First-principles data

r²SCAN+rVV10 gives C26H34Ag2N10O6 (space group P-1) an enthalpy of formation of -0.2 eV/atom.
r²SCAN+rVV10 gives YIF8 (space group P21) a theoretical density of 3.82 g/cm3, a formation energy ΔEcp relative to the most competing phases of 78 meV/atom and an E_coh per atom of 4.07 eV/atom.
r²SCAN+SOC predicts that holes in Cs3Mg2Cl7 (space group I4/mmm) (remark: The holes are so heavy that they may hop rather than move in bands, which the calculation assumes) has a Seebeck coefficient at 600 K and a carrier concentration of 1e+18 cm⁻³ of 823 μV/K, a Seebeck coefficient at 600 K and a carrier concentration of 1e+19 cm⁻³ of 625 μV/K, a Seebeck coefficient at 600 K and a carrier concentration of 1e+20 cm⁻³ of 426 μV/K and a Seebeck coefficient at 600 K and a carrier concentration of 1e+21 cm⁻³ of 225 μV/K.
r²SCAN predicts that a neutral phosphorus vacancy defect (VP) (site 2 of 2) in cadmium pyrophosphate (Cd2P2O7) (space group P-1) (cell size N_atoms = 44) has a total spin magnetic moment of the cell of 3 μB and a largest single-site spin moment (m_max) of 0.894 μB.
r²SCAN predicts that Dy3Co6Sn5 (space group Immm) has an enthalpy of formation of -0.3 eV/atom.
r²SCAN gives Hf3CoAl3Ge2 (space group P-62m) a 400–700 nm absorption cross section per volume of a sphere in water in the small-particle limit of 10 μm²/μm³ and a 700–1350 nm absorption cross section per volume of a sphere in water in the small-particle limit of 4.0 μm²/μm³.
r²SCAN gives MgPt2RhO6 (space group Cmmm) a plasma energy of 2.13 eV, a root-mean-square Fermi velocity of 2.27 ×10⁵ m/s, a λ × ρ0 of 36.0 ×10⁻¹⁶ Ω m², a lowest Drude plasma frequency of 0.67 eV, a ħω_p (max) of 3.48 eV and a resistivity–mean free path product along the best axis of 17.0 ×10⁻¹⁶ Ω m².
r²SCAN predicts that an isolated Ni impurity in tetragonal perovskite SRO (space group I4/mcm) (remark: it replaces Ru) has an enthalpy of dissolution per solute atom at saturation of -0.04 eV, a volume difference relative to the pure host of -1.2 Å³ per solute atom and a solute magnetic moment of 1.6 μB.
r²SCAN+rVV10 gives rhombohedral AlF3(0001) covered by trigonal SnS2(0001) a work of separation per unit area of 0.146 J/m^2, a closest atomic contact across the interface of 2.97 Å and an interface dipole potential of -0.0726 eV.
r²SCAN predicts that BaGeSi3O9 (space group P-6c2) has an ε∞ of 2.79, an ionic part of the relative permittivity of 5.12, an optical index n of 1.67, an optical birefringence of 0.021, a reflectivity below the band gap of 0.063 and an electronic polarizability αe of 16.1 Å³ per formula unit.
PBEsol gives the beryllium cadmium zinc telluride BeCd2ZnTe4 (space group R3m) a me* of 0.10 m_0.
r²SCAN+U+rVV10 gives the cesium manganese palladium bromide Cs2MnPdBr6 (space group Fm-3m) a shortest Mn–Br bond length of 2.65 Å, a shortest Pd–Br bond length of 2.67 Å and a shortest Cs–Br bond length of 3.76 Å.
MS0 gives HgGa4P4Te (space group R3m) a volume of 23 A^3/atom.
r²SCAN predicts that HfNi2Si3 (space group I4/mmm) has an enthalpy of formation of -0.4 eV/atom.
r²SCAN predicts that intermetallic YSc4Rh2 (space group P21/m) has a resistivity–mean free path product along the worst axis of 29.2 ×10⁻¹⁶ Ω m² and a spin polarization of the current of 5 %.
PET-OMat-S (machine-learned potential) gives Ti3IrNi3Si5 (space group R3m) (+2% biaxial strain in the (0001) plane) an energy difference ΔE with respect to the unstrained lattice of 6.959 meV/atom and a mean biaxial stress (tension positive) of 3.520 GPa.
r²SCAN+rVV10 gives the cesium cobalt chromium selenide Cs2CoCrSe4 (space group Fddd) a shortest Cr–Se bond length of 2.33 Å, a shortest Co–Se bond length of 2.36 Å and a shortest Cs–Se bond length of 3.66 Å.
r²SCAN+rVV10 shifted to the HSE06 gap gives C18H20O2 (space group P-1) a refractive index along c* at a wavelength of 589 nm of 1.73, a refractive index for 589 nm light polarised at an angle of 42° to the a-axis of 1.76 and a n(589 nm) at 29° from the b axis of 1.88.
r²SCAN+D4 predicts that C20F18 (space group C2) (remark: doubtful) has a me* of 8.70 m_0.
r²SCAN+rVV10 with HSE06 band edges gives Fm-3m ThP(100) on P41212 TeO2(101) (remark: this method failed a lab check: a barrier's change between two metals on one substrate) an electron Schottky barrier of 0.81 eV and a hole Schottky barrier of 3.32 eV.
r²SCAN+SOC predicts that LaCuZnAs2 (space group P3m1) has a bandgap (r2SCAN, SOC included) of 0.24 eV.
PBEsol gives AgSb3S6 (space group P-1) (at the lattice parameters of AgBi3S6) (remark: doubtful: differences from other cells or methods may come from unequal k-meshes, smearings or other settings; without LO-TO splitting) a top zone-centre optical mode of 309 cm^-1.
r²SCAN gives BiAlTeO6 (space group P-31c) a first-order pressure coefficient of the electronic gap of 5.2 meV/GPa, a theoretical band gap volume deformation potential of -0.79 eV, a theoretical derivative of the smallest direct gap with respect to ln V of -0.82 eV and a bulk modulus B of 152 GPa.
r²SCAN with HSE06 band edges gives F on O's site in DyMoO4Cl (space group C2/m) (site 8j at 0.2 0.31 0.15, in the growth that favours it most) a midgap formation energy of 0.80 eV.